Computed values

Calculations on monoclinic YRuGa4 intermetallic in P21/m with r²SCAN yield a ρλ figure of merit along the worst transport axis of 29.9 ×10⁻¹⁶ Ω m².
Calculations on Ba2SrO3 in Immm with r²SCAN yield a clamped-ion dielectric permittivity ε(∞) of 3.79, an ε_ion of 36.1, a n of 1.95, a birefringence magnitude of 0.012, a below-gap reflectance of 0.103 and a high-frequency polarizability α∞ of 13.7 Å³ per formula unit.
With r²SCAN, we obtain for monoclinic strontium zinc tungstate in P21/c (T/K = 600) a κ_lat of 1.7 W m-1 K-1, an isotopically pure κph of 1.7 W m-1 K-1, a lattice thermal conductivity κL for 100 nm grains of 1.6 W m-1 K-1, a lattice thermal diffusivity of 0.54 mm²/s, a constant-volume volumetric heat capacity ρc_v of 3.11 MJ/(m³ K) and a heat-capacity-weighted mean anharmonic linewidth relative to frequency (%) of 7.9.
With r²SCAN, we obtain for tetragonal yttrium manganese nickel carbide YMnNiC2 in I-4m2 an E_form of -0.12 eV atom⁻¹.
Calculations on a random mixed crystal of Cu2CdSnTe0.4S3.6 in I-42m with HSE06 yield a bandgap calculated with spin–orbit coupling (SOC) of 1.00 eV, a theoretical band gap bowing parameter of 0.51 eV and an Eg bowing b including spin-orbit effects of 0.14 eV.
With r2SCAN+U, we obtain for Mn4FeO8 in C2/m a density of states effective mass for electrons of 2.2 m_0, an effective conduction band density of states (300 K) of 8.4e+19 cm⁻³, a spacing of the two lowest conduction bands in the spin channel of the CBM of 0.25 eV, a separation between the spin-up and spin-down conduction band minima of 0.92 eV, a mh* of 1.1 m_0 and a valence band DOS mass of 0.89 m_0.
Calculations on AgSb2F12 in P-1 with r2SCAN+rVV10 yield a F_vib(50 K) of 55 meV per atom, a F_vib(100 K) of 52 meV per atom, a F_vib(200 K) of 37 meV per atom, a F_vib(298 K) of 14 meV per atom, a F_vib(600 K) of -93 meV per atom and a F_vib(1000 K) of -293 meV per atom.
Calculations on electrons in alpha-CaAlF5 in C2/c with HSE06 + SOC yield a thermopower at 600 K for a doping level of 1e+18 cm⁻³ of -511 uV/K, a thermopower at 600 K for a doping level of 1e+19 cm⁻³ of -315 uV/K and a thermopower at 600 K for a doping level of 1e+20 cm⁻³ of -136 uV/K.
Calculations on orthorhombic lutetium sesquitelluride in Fddd with r²SCAN yield an electronic band gap at the r2SCAN level without SOC of 0.81 eV.
With r2SCAN+SOC, we obtain for BaSr4 in R-3m a D(E) averaged from about 0.2 eV below to about 0.2 eV above EF of 1.374 states/eV per atom.
Calculations on hexagonal vanadium osmium beryllium boride VOs3BeB7 in P63mc with r²SCAN yield a ρ(300 K) of 16.9 micro-ohm cm.
Calculations on orthorhombic CaYCuTeSe2 in Cmcm with r2SCAN+rVV10 yield an atomic volume of 25.2 A^3/atom.
With r2SCAN+U, we obtain for Ba2NpRuO6 in Fm-3m a magnetization M of 0.10 μB per atom.
With BLYP, we obtain for orthorhombic Sr3SSe2 in Immm a theoretical Eg (direct) of 2.806 eV.
Calculations on trigonal Cu2SnSiSe4 in P3121 with r2SCANh yield an atomic volume of 23.6 A^3/atom.
With r²SCAN, we obtain for rhombohedral ordered ScSe0.2S0.8 in R-3m (remark: without LO-TO splitting) a highest phonon wavenumber at q = 0 (without LO–TO splitting) of 330 cm-1.
Calculations on Ag4Sn in I4/m with r²SCAN yield a lattice parameter a of 6.585 Å, a c-axis length of 4.260 Å, a density of 9.892 g/cm3, a mean nearest-neighbor separation of 2.908 Å and a shortest nearest-neighbor distance of 2.904 Å. In experiments on Ag4Sn (Mg type (hP2), P63/mmc), the density is 10 g/cm³.
With r²SCAN, we obtain for tetragonal FePt6Ag intermetallic in P4/mmm an iron 3d density of states at the Fermi energy per eV per iron atom of 0.37, a platinum 5d density of states at the Fermi energy per eV per platinum atom of 0.84 and a silver 4d density of states at the Fermi energy per eV per silver atom of 0.15.
Calculations on monoclinic dinitrogen tetraoxide in P21/c with HSE06 yield a theoretical minimum direct band gap of 4.24 eV.
Calculations on Al0.58Sc0.22Si0.2O1.6 glass with r2SCAN+rVV10 (remark: a learned potential made the glass; this method failed its lab check; its conductivities tend to be low) yield an Allen-Feldman thermal conductivity at 100 K of 0.511 W m-1 K-1, an Allen-Feldman thermal conductivity at 150 K of 0.773 W m-1 K-1, an Allen-Feldman thermal conductivity at 200 K of 0.968 W m-1 K-1, an Allen-Feldman thermal conductivity at 250 K of 1.11 W m-1 K-1, an Allen-Feldman thermal conductivity at 400 K of 1.34 W m-1 K-1 and an Allen-Feldman thermal conductivity at 500 K of 1.42 W m-1 K-1.
With r2SCAN+U, we obtain for the (100) surface plane of orthorhombic indium vanadium oxide In2VO5 in Pna21 (outermost layer 2 O, subsurface InV, from the bulk band edges) a surface ionization energy of 4.94 eV.
With r2SCAN+rVV10 shifted to the HSE06 gap, we obtain for orthorhombic Tl5Nb2S4Cl9 in Immm an index of refraction along a at a wavelength of 589 nm of 2.34, a refractive index along the b axis at 589 nm of 2.32 and a real part of the refractive index for E ∥ c at 589 nm of 2.52.
Calculations on triclinic PdC10N2H10Cl6 in P-1 with r2SCAN+rVV10 yield a bulk modulus B0 of 14 GPa.
With r²SCAN, we obtain for tetragonal Ca2Rh3IrSn4 intermetallic in P-4m2 a modulus of elasticity in shear of 25.1 GPa, a Young's modulus of 69.9 GPa, a Poisson ratio (ν) of 0.39, a density of 8.23 g/cm3, a bulk modulus of 108 GPa and a universal anisotropic index of 0.39.